Crystal	Space group	Theory	Result
Tl$_{2}$MnUSe$_{4}$	P2/m	r2SCAN+rVV10	minimum manganese–selenium bond distance d$_{min}$ 2.74 Å; minimum uranium–selenium bond distance d$_{min}$ 2.80 Å; minimum thallium–selenium bond distance d$_{min}$ 3.26 Å
AcFe2Cl8	P-1	r2SCAN+U+rVV10	minimum iron–chlorine bond distance d$_{min}$ 2.20 Å; minimum actinium–chlorine bond distance d$_{min}$ 2.83 Å
InIrO4	I41md	r2SCAN	minimum iridium–oxygen bond distance d$_{min}$ 1.91 Å; minimum indium–oxygen bond distance d$_{min}$ 2.06 Å
YCo$_{2}$In$_{5}$	Immm	r2SCAN	minimum cobalt–indium bond distance d$_{min}$ 2.57 Å; minimum yttrium–cobalt bond distance d$_{min}$ 3.30 Å